Computed values

crystal, symmetry, method, result
F3Zn, R-3c, DFT-r2SCAN, states at the Fermi level per eV per atom of its element (Zn 3d) 0.24; states at the Fermi level per eV per atom of its element (F 2p) 0.28
AsCaTi, P4/nmm, DFT-r2SCAN, states at the Fermi level per eV per atom of its element (Ca 3d) 0.063; states at the Fermi level per eV per atom of its element (Ti 3d) 0.28; states at the Fermi level per eV per atom of its element (As 4s) 0.001; states at the Fermi level per eV per atom of its element (As 4p) 0.013
Pd7Zr, I4/mmm, DFT-r2SCAN, states at the Fermi level per eV per atom of its element (Zr 4d) 0.24; states at the Fermi level per eV per atom of its element (Pd 4d) 0.67
Au2MgSn, Cmcm, DFT-r2SCAN, states at the Fermi level per eV per atom of its element (Au 5d) 0.079; states at the Fermi level per eV per atom of its element (Sn 5s) 0.088; states at the Fermi level per eV per atom of its element (Sn 5p) 0.47
Y5CTe4, I4, r2SCAN+rVV10, states at the Fermi level per eV per atom of its element (Y 4d) 1.06; states at the Fermi level per eV per atom of its element (C 2p) 0.074; states at the Fermi level per eV per atom of its element (Te 5s) 0.011; states at the Fermi level per eV per atom of its element (Te 5p) 0.078
C3NSe3Y8, R-3m, DFT-r2SCAN, states at the Fermi level per eV per atom of its element (Y 4d) 0.39; states at the Fermi level per eV per atom of its element (C 2p) 0.056; states at the Fermi level per eV per atom of its element (N 2p) 0.019; states at the Fermi level per eV per atom of its element (Se 4p) 0.045
Mg2Pd2Pt4P, I4/mmm, DFT-r2SCAN, states at the Fermi level per eV per atom of its element (Pd 4d) 0.30; states at the Fermi level per eV per atom of its element (Pt 5d) 0.39; states at the Fermi level per eV per atom of its element (P 3p) 0.42
Mg3Sr2, Fdd2, DFT-r2SCAN, states at the Fermi level per eV per atom of its element (Sr 4d) 1.04